Calculated properties

At the rev-vdW-DF2 level, PtReS6Sn in P3m1 (remark: another spin order may be lower) shows a total spin moment of 0.84 μB/formula unit.
According to r2SCAN+U, CrGa2La3O9 in C2 has a total spin moment of 0.00 μB/formula unit.
According to r2SCAN+rVV10, Cl6Cs2HgTc in R-3m has a total spin moment of 0.00 μB/formula unit.
At the r2SCAN+rVV10 level, GdBiTe3 in R3m shows a total spin moment of 0.00 μB/formula unit.
At the optB86b-vdW level, As4GeTe7 in P3m1 shows a total spin moment of 0.00 μB/formula unit.
According to r2SCAN0, F7PtY in P21 has a total spin moment of 0.00 μB/formula unit.
At the r2SCAN+U level, In2MoO5 in C2/c shows a total spin moment of 0.00 μB/formula unit.
At the LDA level, Cu2Co2Cl6IBr in P1 (remark: another spin order may be lower) shows a total spin moment of 7.97 μB/formula unit.
According to r2SCAN, UOsGa3 in Pnma has a total spin moment of 0.00 μB/formula unit.
According to r2SCAN, Cs2LiO4V in Cmc21 has a total spin moment of 0.00 μB/formula unit.
At the r2SCAN+rVV10 level, BiLi3 in P63/mmc shows a total spin moment of 0.00 μB/formula unit.
At the vdW-DF3-opt2 level, ullmannite-type BiIrS shows a total spin moment of 0.00 μB/formula unit.